Calculated properties

With DFT (r2SCAN), we obtain for AlYTeO6 (P-31c) an rms vibrational amplitude of oxygen in the c direction at 298 K of 0.076 Å and an rms thermal displacement of O atoms normal to the c axis at 298 K of 0.072 Å.